DFT results

| Crystal | Space group | System | Theory | Remark | Result |
|---|---|---|---|---|---|
| NaLaVO$_{4}$ | No. 129 | uniaxial strain ∥ [001]: -2.25% | PBEsol+DMFT | not the ground state | highest long-lived on-site d-electron moment in the paramagnetic (PM) phase 0.986 μB; largest equal-time local magnetic moment of any d shell 1.577 μB |
| VOF$_{2}$ | No. 44 | - | PBEsol+DMFT | - | highest long-lived on-site d-electron moment in the paramagnetic (PM) phase 1.054 μB; largest equal-time local magnetic moment of any d shell 1.561 μB |
| Ti$_{4}$InO$_{2}$S | No. 187 | - | PBEsol+DMFT | - | highest long-lived on-site d-electron moment in the paramagnetic (PM) phase 0.234 μB; largest equal-time local magnetic moment of any d shell 1.618 μB; quasiparticle mass renormalization 1.314 |
| HfTiW4N2 | P4mm | 1 + 1 superlattice | PBEsol+DMFT | - | highest long-lived on-site d-electron moment in the paramagnetic (PM) phase 0.078 μB; largest equal-time local magnetic moment of any d shell 1.481 μB; quasiparticle mass renormalization 1.027 |
| Fe$_{2}$Pd$_{3}$Ni | No. 12 | - | PBEsol+DMFT | - | highest long-lived on-site d-electron moment in the paramagnetic (PM) phase 2.816 μB; largest equal-time local magnetic moment of any d shell 2.954 μB |
| NiAs-type CrTe | P63/mmc | - | PBEsol+DMFT | - | highest long-lived on-site d-electron moment in the paramagnetic (PM) phase 4.079 μB; largest equal-time local magnetic moment of any d shell 4.202 μB |
| Ta5VAg2 | P-4m2 | - | PBEsol+DMFT | - | highest long-lived on-site d-electron moment in the paramagnetic (PM) phase 1.187 μB; largest equal-time local magnetic moment of any d shell 2.168 μB; quasiparticle mass renormalization 1.503 |
| FeCoNiGa | I-4m2 | neutral Fe-on-Ga antisite, 32-atom cell | PBEsol+DMFT | - | highest long-lived on-site d-electron moment in the paramagnetic (PM) phase 2.343 μB; largest equal-time local magnetic moment of any d shell 2.610 μB |